Calculated properties

Formula	Symmetry	Functional	Remark	Result
CaMgPt2O6	R3	MACE-MPA-0+D3(BJ) (machine-learned potential)	-	unit cell volume (hexagonal axes, Z = 3) 343.8 Å³
Hf₃SiGe₂O₁₂	P2	MACE-MPA-0 (machine-learned potential)	-	cell volume V 347.1 Å³; number of atoms in the cell 18
spinel tricobalt tetrasulfide	-	GGA-PBE	-	conventional cell volume 801.5 Å³; number of atoms in the cell 56
PI4Br	R3m	r2SCAN+D4	-	conventional cell volume (hexagonal axes) 843.7 Å³; number of formula units Z 3
CaZnAsN	P4/nmm	PET-OMat-S (machine-learned potential)	-	conventional cell volume 142.3 Å³; number of atoms in the cell 8
cadmium(II) hydroxide	P3̄m1	r2SCAN+D4	-	volume of the conventional unit cell 48.95 Å³; number of atoms in the cell 5
LiCaP	P6̄2m	GGA-PBE	-	volume of the unit cell 175.0 Å³; number of atoms in the cell 9
2H-zinc(II) sulfide	-	GGA-PBEsol	-	unit cell volume 76.66 Å³; number of formula units Z 2; volume per atom 19.17 Å³
NaCaNbS₄	Pnma	r²SCAN	-	volume of the unit cell 740.9 Å³; number of atoms in the cell 28
ordered Nb₀.₅Ta₀.₅Si₂	F222	LDA	-	unit-cell volume (24 atoms) 339.8 Å³; volume per atom 14.16 Å³
Co₂ZrSi₂	Fmmm	revPBE	-	unit cell volume (Z = 4) 275.8 Å³
YTi₄N₆	Cmcm	r²SCAN	-	unit cell volume 462.0 Å³; number of formula units Z 4; volume per atom 10.50 Å³
Zr₄Ni₄Si₃Ge	Pm	HSE06	-	unit cell volume 179.4 Å³; number of formula units Z 1; volume per atom 14.95 Å³
BaSi2O5	C2/c	r2SCAN0	-	unit cell volume 1450 Å³; number of atoms in the cell 96
Ga6NPAs4	Pm	GFN1-xTB (tight binding)	-	volume of the unit cell (Z = 1) 259.2 Å³
BaLa₂Ga₆	P6/mmm	r²SCAN	-	unit cell volume 228.4 Å³; number of atoms in the cell 9
zirconium diselenide	Fm3̄m	PBE+D3(BJ)	-	unit cell volume 277.7 Å³; number of formula units Z 4; volume per atom 23.14 Å³
NaGeSb	R3m	r²SCAN	-	unit-cell volume (hexagonal axes, 9 atoms) 249.7 Å³; volume per atom 27.75 Å³
CSi3	P3m1	GGA-PBEsol	-	conventional cell volume (4 atoms) 57.93 Å³
RhInP	F4̄3m	r²SCAN	-	volume of the conventional unit cell 218.2 Å³; number of formula units Z 4
NaPd₃TeCl	I4/mmm	r2SCAN+rVV10	-	unit cell volume (Z = 4) 513.1 Å³; volume per atom 21.38 Å³
CaMn₂Bi₂	P3̄m1	HISS	not the ground state	cell volume 148.6 Å³; number of atoms in the cell 5
CsRbHg₃Sn₂S₈	P1	MACE-MPA-0 (machine-learned potential)	doubtful: it relaxed to a cell whose proportions differ from the given one's by over 8%	conventional cell volume (Z = 1) 498.2 Å³; volume per atom 33.21 Å³
InAl7As7P	Cm	r²SCAN	-	cell volume V 741.4 Å³; number of formula units Z 2
Bi₁₅O₂₁(BO₃)	P1	r2SCANh	-	volume of the unit cell 726.4 Å³; number of atoms in the cell 40
α-quartz germanium oxide	P3₂21	GGA-PBEsol	-	unit-cell volume 122.6 Å³; number of formula units Z 3
InGaP₂	P3m1	GFN1-xTB (tight binding)	-	unit-cell volume 96.47 Å³; number of formula units Z 1
HfNi₅	F4̄3m	r²SCAN	-	cell volume V (Z = 4) 289.9 Å³; volume per atom 12.08 Å³
Ba₂RuTaO₆	P4/mmm	GGA-PBEsol	-	volume of the conventional unit cell 131.0 Å³; number of formula units Z 1; volume per atom 13.10 Å³
ordered Hf₀.₅Ti₁.₅N	Imma	GGA-PBEsol	-	unit cell volume (24 atoms) 307.6 Å³
wurtzite indium(III) nitride	-	GGA-PBE	-	unit cell volume (4 atoms) 63.86 Å³
CdHg₂Te₃	P3m1	TM	-	volume of the conventional unit cell (Z = 1) 208.0 Å³